Calculated properties

At the WC level, Hf$_{3}$N in #167 shows a density of states N(E) averaged over approximately E$_{F}$ ± 0.4 eV of 0.665 states/eV per atom.